Formula; Space group; System; Method; Result
TiGeSiO6; P2; -1% biaxial strain in the (001) plane; r²SCAN; "maximum first-shell Si–neighbour separation r_max 1.618 angstrom; strain perpendicular to the (001) plane 1.192 %"
ordered Si0.5Ge0.25Sn0.25; Fmm2; -0.5% axial strain in the [010] direction; r²SCAN; "maximum first-shell Si–neighbour separation r_max 2.624 angstrom; average lateral strain 0.126 %"
ordered Ge0.25Si0.75O2; Immm; -; GGA-PBEsol; maximum first-shell Si–neighbour separation r_max 1.868 angstrom
TiSiO4; P2; +2% biaxial strain in the (010) plane; GGA-PBE; "maximum first-shell Si–neighbour separation r_max 1.641 angstrom; strain perpendicular to the (010) plane -1.321 %"